DFT results

* BaS2SeZr in P4/mmm, tetragonal: r2SCAN+rVV10 (remark: has imaginary modes; without LO-TO splitting) top zone-centre optical mode 325 cm-1
* Amm2 BaTiO3(010) with a Pnnm Pd2B(010) overlayer: r2SCAN+rVV10 (remark: this method failed a lab check: work of separation) work of separation per unit area 1.31 J/m^2
* F8SiZn2 in C2/m, monoclinic: r²SCAN ν of the strongest IR band 718 cm-1, intensity of the strongest infrared line 812 km/mol, sum of infrared (IR) band intensities 3520 km/mol, maximum polar LO phonon wavenumber 834 cm-1
* BaO2SrTe2Zn2 in P3m1, trigonal: r²SCAN ΔH_f -1.83 eV/atom
* Pt3VZn2 in P4/mmm, tetragonal: r²SCAN ΔH_f -0.64 eV/atom
* N57.14Si42.86 glass, lithium in an interstitial position (Li_i), site average: r²SCAN (remark: the same calculation in HSE06 failed its lab check in oxides; a learned potential made the glass) ε(+1/0) − E_v 2.20 eV
* AsBiIn2 in I-42d, tetragonal: r2SCAN+rVV10 volume 32.6 Å^3/atom
* Ca3SnTe4 in P4/mmm, tetragonal, p-type conduction: r2SCAN+SOC (remark: The undoped crystal's own electrons and holes change the coefficient by 10 μV/K or more up to 10¹⁸ per cm³ at 900 K, and the second set's often at heavier doping and lower temperature too. Those values hang on the gap, and on giving electrons and holes the same relaxation time. r2SCAN usually makes a gap too narrow. HSE06 gives these bands a gap of 0.86 eV) largest ratio of power factor to scattering time at 900 K with a thermopower of at least 100 μV/K in magnitude 23 ×10¹⁰ W/(m K² s)
* AuIn3Li2Pt2Ti3 (211) surface in I-4m2, tetragonal: r²SCAN (remark: may be polar) surface energy σ 1.66 J/m^2
* CoDy8Ga3 in P63mc, hexagonal: r²SCAN total magnetic moment μ_tot excluding 4f electrons 0.00 μB per formula unit
* BaK2MnO8V2 in P-3m1, trigonal, XPS K 2p3/2 signal: HSE06 binding energy relative to the valence band maximum 289.94 eV
* Ba2Ge4IrRh3 in P-4m2, tetragonal: r²SCAN CIE L* 72, colour parameter a* 4, CIELAB b* 2, CIELAB chroma 5
* As8Au3O10Y10 in I4, tetragonal: r²SCAN ΔH_f -2.48 eV/atom
* AlCrFO4 in R3m, rhombohedral: r2SCAN+rVV10 ΔH_f -2.43 eV/atom
* Sc5Ir4Si10 in P4/mbm: r²SCAN Bader partial charge averaged over Sc sites 1.61 e, Bader partial charge averaged over Ir sites -2.52 e, Bader partial charge averaged over Si sites 0.20 e
* CuMo3S4 in P-1, (010) surface, ending in Cu over S: r²SCAN electron work function 5.14 eV